Simulation summary

At the r²SCAN level, Cu6NiRh in P4/mmm shows an E_hull of 43 meV per atom, an atomisation energy per atom of 4.14 eV atom⁻¹, a Fermi-level density of states of 0.69 per eV per atom, a bare linear specific-heat coefficient γb of 13.04 mJ/(mol K²) and a mass per unit volume of 9.68 g/cm³.

According to r²SCAN, Ga2SnY2 in P4/mbm has an E_hull of 50 meV per atom, an atomisation energy per atom of 4.19 eV atom⁻¹, a Fermi-level density of states of 0.32 per eV per atom, a bare linear specific-heat coefficient γb of 3.80 mJ/(mol K²), a mass per unit volume of 6.34 g/cm³ and an E_form (SOC) of -0.755 eV atom⁻¹.